ordered CaGa₀.₅Al₀.₅ [R3m, no. 160]
functional: optB86b-vdW+U
density of states within about 0.2 eV of the Fermi level: 0.618 states/eV per atom
mean Fermi velocity: 3.839 10⁵ m/s

HfZr₂ [P6/mmm, no. 191], (101̄0) facet, 8.6 Å thick layer
functional: LDA (VWN)
density of states within about 0.2 eV of the Fermi level: 1.439 states/eV per atom

SrMgZn₅ [I4̄m2, no. 119], at the lattice parameters of SrMgAu₅
functional: r²SCAN+D4
density of states within about 0.2 eV of the Fermi level: 0.312 states/eV per atom

FeNiF6 [R-3]
functional: DFT-PBEsol
density of states within about 0.2 eV of the Fermi level: 0.234 states/eV per atom
spin polarisation near the Fermi level: 69.77 %
largest spin moment on one atom: 3.726 μB

In3Ga2Te5 [I4/mmm], (110) surface, 12.1 Å film
functional: r²SCAN+SOC
remark: doubtful: the k-mesh, or the interpolation on it, may be too coarse
density of states within about 0.2 eV of the Fermi level: 0.372 states/eV per atom

TiVCr₄ [F4̄3m, no. 216]
functional: DFT-r2SCAN
density of states within about 0.2 eV of the Fermi level: 0.634 states/eV per atom

ZrS [P4/nmm, no. 129]
functional: DFT-r2SCAN
density of states within about 0.2 eV of the Fermi level: 0.621 states/eV per atom
mean Fermi velocity: 5.093 10⁵ m/s

MnRhPtAl [F4̄3m, no. 216]
functional: DFT-HSE06
density of states within about 0.2 eV of the Fermi level: 0.205 states/eV per atom
spin polarisation near the Fermi level: 64.23 %
largest spin moment on one atom: 4.231 μB

YPdP [P6̄m2, no. 187]
functional: DFT-HSE06
density of states within about 0.2 eV of the Fermi level: 0.240 states/eV per atom
mean Fermi velocity: 6.548 10⁵ m/s

SnGe₂C [P3m1, no. 156]
functional: mBEEF
density of states within about 0.2 eV of the Fermi level: 0.287 states/eV per atom

GdNb2Al4 [I4/mmm]
functional: PBEsol+U
density of states within about 0.2 eV of the Fermi level: 0.635 states/eV per atom
spin polarisation near the Fermi level: -16.43 %
largest spin moment on one atom: 6.960 μB

Mg₅TiIr₆ [Immm, no. 71], (001) facet, 6.5 Å thick layer
functional: DFT-r2SCAN
density of states within about 0.2 eV of the Fermi level: 0.725 states/eV per atom

La4Ag3Cu [P4/mmm]
functional: DFT-r2SCAN
density of states within about 0.2 eV of the Fermi level: 0.917 states/eV per atom

CaHg [Cmcm, no. 63], at the lattice parameters of CaZn
functional: DFT-HSE06
density of states within about 0.2 eV of the Fermi level: 0.547 states/eV per atom
mean Fermi velocity: 5.759 10⁵ m/s

Fr2ZnF5 [P4/mmm]
functional: optB88-vdW
remark: doubtful: the average over energy may be far from the value at the Fermi level itself, and can even change the other way
density of states within about 0.2 eV of the Fermi level: 0.896 states/eV per atom

PtCo₃Ga₄ [R3, no. 146]
functional: PBEsol+SOC
density of states within about 0.2 eV of the Fermi level: 0.800 states/eV per atom
largest spin moment on one atom: 0.640 μB
largest orbital moment on one atom, in size: 0.034 μB

NbAsP [P4/nmm], on the lattice of HfAsP
functional: OFR2
density of states within about 0.2 eV of the Fermi level: 0.421 states/eV per atom

NiAs-type IrSn [P6₃/mmc, no. 194]
functional: HISS
density of states within about 0.2 eV of the Fermi level: 0.292 states/eV per atom
mean Fermi velocity: 9.366 10⁵ m/s

beta-ZrSi, under uniaxial strain of -2% in the [001] direction
functional: r²SCAN+D3(BJ)
density of states within about 0.2 eV of the Fermi level: 0.244 states/eV per atom
mean Fermi velocity: 5.333 10⁵ m/s
energy relative to the unstrained cell: 4.627 meV/atom
uniaxial stress, positive in tension: -4.349 GPa

Ta₈Cr [I4/mmm, no. 139]
functional: rVV10
density of states within about 0.2 eV of the Fermi level: 1.281 states/eV per atom

CaY₂InN [P4/mmm, no. 123]
functional: DFT (LDA)
density of states within about 0.2 eV of the Fermi level: 0.249 states/eV per atom

Sr₄GaSi₃ [Pmm2, no. 25], under uniaxial strain of +1% in the [001] direction
functional: MS2
density of states within about 0.2 eV of the Fermi level: 0.300 states/eV per atom

PbGe8C [R3m]
functional: r²SCAN+rVV10
remark: doubtful: the k-mesh, or the interpolation on it, may be too coarse
density of states within about 0.2 eV of the Fermi level: 0.079 states/eV per atom

Hf3ZrN4 [Pmm2]
functional: OFR2
density of states within about 0.2 eV of the Fermi level: 0.268 states/eV per atom

Cr₃N₂ [R3̄c, no. 167], (0001) facet, 7.1 Å thick layer
functional: DFT (LDA)
density of states within about 0.2 eV of the Fermi level: 0.972 states/eV per atom

Pd₂AgSb, (110)-oriented film, thickness: approx. 9 Å, indexing: ordered cell, substitution: Au for outermost Ag
functional: DFT-PBEsol
density of states within about 0.2 eV of the Fermi level: 0.518 states/eV per atom

Ta3Au2 [I4/mmm]
functional: TM
density of states within about 0.2 eV of the Fermi level: 0.594 states/eV per atom

rutile MoO2 [P42/mnm]
functional: SCAN
density of states within about 0.2 eV of the Fermi level: 0.193 states/eV per atom
spin polarisation near the Fermi level: 100 %
largest spin moment on one atom: 1.855 μB

Mg₂TiAl [P4/mmm, no. 123], at the lattice parameters of Mg₂TiSn
functional: DFT (LDA)
density of states within about 0.2 eV of the Fermi level: 0.571 states/eV per atom
mean Fermi velocity: 3.768 10⁵ m/s

MgCa [Pm3̄m, no. 221]
functional: DFT-PBEsol
density of states within about 0.2 eV of the Fermi level: 0.901 states/eV per atom
shear modulus (Hill average): 15.35 GPa
Young's modulus (Hill average): 38.58 GPa
elastic constant C11: 35.16 GPa
elastic constant C12: 22.01 GPa
elastic constant C44: 26.78 GPa

Mn₂CoGe [F4̄3m, no. 216], under uniaxial strain of +1.5% in the [001] direction
functional: MS-PBEl
density of states within about 0.2 eV of the Fermi level: 1.079 states/eV per atom
mean Fermi velocity: 2.507 10⁵ m/s
spin polarisation near the Fermi level: -54.47 %
largest spin moment on one atom: 3.324 μB
energy relative to the unstrained cell: 0.066 meV/atom
uniaxial stress, positive in tension: -0.601 GPa

Ag₅Si₃ [C2/m, no. 12]
functional: DFT-r2SCAN
density of states within about 0.2 eV of the Fermi level: 0.310 states/eV per atom